Simulation summary

| formula | space group | method | result |
|---|---|---|---|
| Al7P2As3Bi2 | R3m, rhombohedral | PBEsol | unit cell volume (hexagonal axes) 1025 Å³; number of formula units Z 3 |
| NaH4N3C3O4 | P-1, triclinic | PET-MAD-S 1.6+D3(BJ) (machine-learned potential) | unit cell volume (Z = 2) 286.1 Å³ |
| VSb7As24Te48 | Cm, monoclinic | r2SCAN+rVV10 | unit cell volume 4963 Å³; number of atoms in the cell 160 |
| CsCl-type barium oxide | Pm-3m, cubic | rigid-ion Morse (force field) | unit cell volume (2 atoms) 35.80 Å³ |
| NiCoFe | P3m1, trigonal | PBEsol | unit cell volume 31.99 Å³; number of formula units Z 1 |
| alpha-lead(II) oxide | P4/nmm, tetragonal | LDA | unit cell volume 75.94 Å³; number of atoms in the cell 4 |
| ArCaCl2 | R-3m, rhombohedral | r2SCAN+rVV10 | unit cell volume (hexagonal axes) 369.2 Å³; number of formula units Z 3; volume per atom 30.77 Å³ |
| In6AlAs6P | R3m | PET-MAD-S 1.6 (machine-learned potential) | unit cell volume (hexagonal axes) 1141 Å³; number of atoms in the cell 42 |
| CuNdLi2OSeS | Pmmn, orthorhombic | r2SCAN+rVV10 | unit cell volume (Z = 2) 228.6 Å³ |
| Y2AsTe | R-3m, rhombohedral | SCAN | unit cell volume (hexagonal axes) 322.1 Å³; number of formula units Z 3 |
| ordered Zn0.2Cd0.8S0.6Te0.4 | P1, triclinic | r2SCAN | unit cell volume (10 atoms) 275.2 Å³ |
| ZnAgY | P6_3/mmc, hexagonal | r2SCAN | unit cell volume (Z = 2) 125.9 Å³; volume per atom 20.99 Å³ |
| yttrium platinum antimonide (YPtSb) | F-43m, cubic | PET-MAD-S 1.6 (machine-learned potential) | unit cell volume 284.8 Å³; number of formula units Z 4; volume per atom 23.73 Å³ |
| ordered Mg0.5Zn0.5O | Pmc2_1, orthorhombic | r2SCAN+rVV10 | unit cell volume (8 atoms) 93.76 Å³ |
| Fe2MnB4 | Immm, orthorhombic | r2SCAN | unit cell volume 110.9 Å³; number of atoms in the cell 14 |
| Sn2O3 | R-3 | HSE06 | unit cell volume (hexagonal axes) 565.2 Å³; number of atoms in the cell 30 |
| LiNa3Rb2H6 | C2, monoclinic | PBEsol | unit cell volume (24 atoms) 402.5 Å³; volume per atom 16.77 Å³ |
| Ta2Au2P3Cl3 | Amm2, orthorhombic | PBE | unit cell volume (20 atoms) 391.8 Å³ |
| Sc2AlInO6 | P21/c | PBEsol | unit cell volume 210.2 Å³; number of formula units Z 2 |
| Rh4Ti2SiGe | Cmmm, orthorhombic | HSE06 | unit cell volume 218.9 Å³; number of formula units Z 2 |
| α-AgGaO2 | R-3m | BLYP | unit cell volume (hexagonal axes) 157.4 Å³; number of formula units Z 3; volume per atom 13.12 Å³ |
| Hg2Be3S4Se | I-4m2 | r2SCAN | unit cell volume (Z = 2) 381.7 Å³ |
| Al16Ga8In7CoO48 | C2, monoclinic | r2SCAN | unit cell volume 1838 Å³; number of atoms in the cell 160 |
| Sn2N2Se | P6_3/mmc, hexagonal | SCAN | unit cell volume 158.1 Å³; number of formula units Z 2 |
| GaNiFe2 inverse Heusler alloy | - | HSE06 | unit cell volume 193.6 Å³; number of atoms in the cell 16 |
| Cr3Ni | Pm-3n | MEAM (force field) | unit cell volume 96.77 Å³; number of atoms in the cell 8 |
| FeTaSe3 | P21/m | r2SCAN+rVV10 | unit cell volume 218.7 Å³; number of formula units Z 2; volume per atom 21.87 Å³ |
| SrLu2Te4 | Pnma | r2SCAN | unit cell volume 932.4 Å³; number of formula units Z 4 |
| yttrium indium oxide (YInO3) | P6_3/mmc, hexagonal | r2SCAN+rVV10 | unit cell volume 140.3 Å³; number of atoms in the cell 10; volume per atom 14.03 Å³ |
| PtRbCsCl6 | F-43m, cubic | r2SCAN | unit cell volume (36 atoms) 1046 Å³ |
| LiBaP | P63/mmc | r2SCAN | unit cell volume 153.6 Å³; number of atoms in the cell 6 |
| Ni5Au2Rh4 | P-1, triclinic | PBEsol | unit cell volume 141.2 Å³; number of atoms in the cell 11 |